{"compound": "cesium peroxide (Cs2O2)", "space_group": "Immm, orthorhombic", "method": "r²SCAN and r²SCAN+rVV10", "high-frequency relative permittivity": 3.02, "ionic permittivity": 3.91, "real part of the refractive index": 1.74, "refractive index anisotropy (Δn)": 0.024, "normal-incidence reflectance below the band gap": 0.073, "α_el [Å³ per formula unit]": 9.78}
{"compound": "Ba2MgAs2 (barium magnesium arsenide)", "space_group": "Ibam, orthorhombic", "method": "HSE06 hybrid DFT", "high-frequency relative permittivity": 7.80, "real part of the refractive index": 2.79, "refractive index anisotropy (Δn)": 0.176, "normal-incidence reflectance below the band gap": 0.223, "α_el [Å³ per formula unit]": 26.2}
{"compound": "Ca4CrV3O12 (calcium chromium vanadium oxide)", "space_group": "P-1, triclinic", "method": "HSE06, on the structure from r²SCAN+U", "high-frequency relative permittivity": 6.02}
{"compound": "Bi4FeAl7O18 (bismuth iron aluminum oxide)", "space_group": "P2, monoclinic", "method": "r²SCAN+U and HSE06", "high-frequency relative permittivity": 3.94, "ionic permittivity": 9.22, "real part of the refractive index": 1.99, "refractive index anisotropy (Δn)": 0.070, "normal-incidence reflectance below the band gap": 0.109, "α_el [Å³ per formula unit]": 43.2}
{"compound": "Ba2BiNbO6 (barium bismuth niobium oxide)", "space_group": "R-3, rhombohedral", "method": "HSE06 hybrid DFT", "high-frequency relative permittivity": 5.11, "real part of the refractive index": 2.26, "refractive index anisotropy (Δn)": 0.018, "normal-incidence reflectance below the band gap": 0.149, "α_el [Å³ per formula unit]": 21.8}
{"compound": "geikielite (magnesium titanate)", "method": "r2SCAN meta-GGA", "high-frequency relative permittivity": 4.38, "frequency of the lowest Γ-point optical mode [cm-1]": 227, "highest Γ-point phonon frequency including LO–TO splitting [cm-1]": 815, "ω_min of the polar optical modes [cm-1]": 269, "static birefringence": 1.18}
{"compound": "silver dimolybdate (Ag2Mo2O7)", "space_group": "P-1, triclinic", "method": "r2SCAN meta-GGA", "high-frequency relative permittivity": 5.48, "ionic permittivity": 11.2, "real part of the refractive index": 2.34, "refractive index anisotropy (Δn)": 0.243, "normal-incidence reflectance below the band gap": 0.161, "α_el [Å³ per formula unit]": 20.9}
{"compound": "gadolinium oxyorthosilicate (Gd2SiO5)", "space_group": "P21/c, monoclinic", "method": "GGA-PBEsol", "high-frequency relative permittivity": 4.10, "ionic permittivity": 11.8, "real part of the refractive index": 2.03, "refractive index anisotropy (Δn)": 0.052, "normal-incidence reflectance below the band gap": 0.115, "α_el [Å³ per formula unit]": 12.4, "lab value": "refractive index = 1.85"}
{"compound": "La2NiO3F2", "space_group": "Cccm, orthorhombic", "method": "r²SCAN+U and HSE06", "remark": "has imaginary modes", "high-frequency relative permittivity": 3.78, "real part of the refractive index": 1.94, "refractive index anisotropy (Δn)": 0.045, "normal-incidence reflectance below the band gap": 0.103, "α_el [Å³ per formula unit]": 12.2, "ω_LO,max [cm-1]": 585}
{"compound": "Na3NpO4 (sodium neptunium oxide)", "space_group": "Fmmm, orthorhombic", "method": "HSE06 hybrid DFT", "high-frequency relative permittivity": 3.28, "real part of the refractive index": 1.81, "refractive index anisotropy (Δn)": 0.116, "normal-incidence reflectance below the band gap": 0.083, "α_el [Å³ per formula unit]": 10.9}
{"compound": "β-lithium stannate", "method": "r²SCANh", "high-frequency relative permittivity": 3.30, "frequency of the lowest Γ-point optical mode [cm-1]": 64, "highest Γ-point phonon frequency including LO–TO splitting [cm-1]": 699}
{"compound": "tribarium silicate (Ba3SiO5)", "space_group": "I4/mcm, tetragonal", "method": "HSE06 hybrid DFT", "high-frequency relative permittivity": 3.38, "real part of the refractive index": 1.84, "refractive index anisotropy (Δn)": 0.009, "normal-incidence reflectance below the band gap": 0.087, "α_el [Å³ per formula unit]": 15.9}
{"compound": "LaY3Sc4O12 (lanthanum yttrium scandium oxide)", "space_group": "Pm, monoclinic", "method": "r2SCAN meta-GGA", "high-frequency relative permittivity": 4.42, "ionic permittivity": 22.9, "real part of the refractive index": 2.10, "refractive index anisotropy (Δn)": 0.053, "normal-incidence reflectance below the band gap": 0.126, "α_el [Å³ per formula unit]": 31.9}
{"compound": "Sr3BiRhO6 (strontium bismuth rhodium oxide)", "space_group": "R-3c, rhombohedral", "method": "r2SCAN meta-GGA", "high-frequency relative permittivity": 5.29, "ionic permittivity": 14.8, "real part of the refractive index": 2.30, "refractive index anisotropy (Δn)": 0.427, "normal-incidence reflectance below the band gap": 0.155, "α_el [Å³ per formula unit]": 22.6}
{"compound": "lutetium pyrosilicate (Lu2Si2O7)", "space_group": "P21/c, monoclinic", "method": "r2SCAN meta-GGA", "high-frequency relative permittivity": 3.13, "ionic permittivity": 5.84, "real part of the refractive index": 1.77, "refractive index anisotropy (Δn)": 0.052, "normal-incidence reflectance below the band gap": 0.077, "α_el [Å³ per formula unit]": 13.5, "lab value": "Lu2Si2O7 (C2/m): refractive index = 1.74 (Ce-doped)"}
{"compound": "AgZn2GaO4 (silver zinc gallium oxide)", "space_group": "I-42m, tetragonal", "method": "HSE06 hybrid DFT", "high-frequency relative permittivity": 4.01, "real part of the refractive index": 2.00, "refractive index anisotropy (Δn)": 0.027, "normal-incidence reflectance below the band gap": 0.111, "α_el [Å³ per formula unit]": 12.0}
{"compound": "La2TeS2", "space_group": "P-3m1, trigonal", "method": "HSE06 hybrid DFT", "high-frequency relative permittivity": 6.42, "real part of the refractive index": 2.53, "refractive index anisotropy (Δn)": 0.010, "normal-incidence reflectance below the band gap": 0.189, "α_el [Å³ per formula unit]": 23.1}
{"compound": "Cd3ZnSe4 (cadmium zinc selenide)", "space_group": "P-43m, cubic", "method": "r²SCAN and r²SCAN+rVV10", "high-frequency relative permittivity": 6.53, "ionic permittivity": 3.31, "real part of the refractive index": 2.56, "refractive index anisotropy (Δn)": 0.000, "normal-incidence reflectance below the band gap": 0.191, "α_el [Å³ per formula unit]": 33.2}
{"compound": "Sr5SnS6 (strontium tin sulfide)", "space_group": "C2/m, monoclinic", "method": "HSE06 hybrid DFT", "high-frequency relative permittivity": 5.06, "real part of the refractive index": 2.25, "refractive index anisotropy (Δn)": 0.003, "normal-incidence reflectance below the band gap": 0.148, "α_el [Å³ per formula unit]": 44.2}
{"compound": "MgScCrS4 (magnesium scandium chromium sulfide)", "space_group": "Imma, orthorhombic", "method": "HSE06 hybrid DFT", "high-frequency relative permittivity": 5.93, "real part of the refractive index": 2.43, "refractive index anisotropy (Δn)": 0.098, "normal-incidence reflectance below the band gap": 0.174, "α_el [Å³ per formula unit]": 21.0}
{"compound": "NaTa3O8 (sodium tantalum oxide)", "space_group": "Ibam, orthorhombic", "method": "r2SCAN meta-GGA", "high-frequency relative permittivity": 5.18, "ionic permittivity": 37.2, "real part of the refractive index": 2.28, "refractive index anisotropy (Δn)": 0.099, "normal-incidence reflectance below the band gap": 0.152, "α_el [Å³ per formula unit]": 18.4}
{"compound": "GeSi2O6", "space_group": "C2/c, monoclinic", "method": "HSE06 hybrid DFT", "high-frequency relative permittivity": 2.35, "real part of the refractive index": 1.53, "refractive index anisotropy (Δn)": 0.048, "normal-incidence reflectance below the band gap": 0.044, "α_el [Å³ per formula unit]": 9.31}
{"compound": "Ba2Ru3O8 (barium ruthenium oxide)", "space_group": "C2/m, monoclinic", "method": "HSE06 hybrid DFT", "high-frequency relative permittivity": 5.39, "real part of the refractive index": 2.32, "refractive index anisotropy (Δn)": 0.580, "normal-incidence reflectance below the band gap": 0.158, "α_el [Å³ per formula unit]": 27.6}
{"compound": "scheelite-type CaZnF4", "method": "HSE06 hybrid DFT", "high-frequency relative permittivity": 2.18, "real part of the refractive index": 1.48, "refractive index anisotropy (Δn)": 0.008, "normal-incidence reflectance below the band gap": 0.037, "α_el [Å³ per formula unit]": 5.12, "lab value": "refractive index = 1.465 (at 589 nm, in the basal plane)"}